{"compound": "Ba2Ir3Sn5", "space_group": "Ibam, No. 72", "system": "Ir-193 Mossbauer data", "method": "DFT-r2SCAN", "site-averaged isomer shift δ_IS (rel. to Ir metal) [mm/s]": -0.44}
{"compound": "NiPdY2", "space_group": "Pmn21, No. 31", "method": "DFT-r2SCAN", "imaginary part of the interband dielectric function at 3 eV": 10, "imaginary part of the interband dielectric function at 5 eV": 6.1}
{"compound": "Fe17Th2", "space_group": "R-3m, No. 166", "method": "DFT-r2SCAN", "closest Fe–Fe contact distance [angstrom]": 2.39, "distance between the nearest thorium and iron atoms [angstrom]": 3.05}
{"compound": "Al2MgZn2", "space_group": "I4/mmm, No. 139", "method": "DFT-r2SCAN", "partial DOS of Zn 3d states at E_F per eV and Zn atom": 0.009, "partial DOS of Al 3p states at E_F per eV and Al atom": 0.32}
{"compound": "MnP-type PdSi", "space_group": "Pnma, No. 62", "method": "DFT-r2SCAN", "TCR at room temperature [% per K]": 0.37, "resistivity ρ at T = 77 K [μΩ cm]": 2.4, "8 nm wire resistivity at room temperature along the best of three axes [μΩ cm]": 21, "current-weighted electron mean free path at room temperature [nm]": 9.6, "τ_Drude (300 K) [fs]": 11, "electron thermal conductivity k_e at room temperature (WF law) [W/m-K]": 49}
{"compound": "Cs2F6Tl", "space_group": "Fm-3m, No. 225", "method": "DFT-r2SCAN", "spontaneous magnetization [T]": 0.060, "electron spin polarisation at ε_F [%]": -100}
{"compound": "Ag2MgPd6", "space_group": "P42/mnm, No. 136", "method": "DFT-r2SCAN", "partial DOS of Pd 4d states at E_F per eV and Pd atom": 0.82, "partial DOS of Ag 4d states at E_F per eV and Ag atom": 0.10}
{"compound": "Au3Ga2In2", "space_group": "C2/m, No. 12", "method": "DFT-r2SCAN", "density of states at the Fermi level with spin-orbit coupling [per eV per atom]": 0.32}